Task: estimate the r2SCAN meta-GGA result for P-Ti3AlC.
Answer: unit cell volume (Z = 1) 72.36 Å³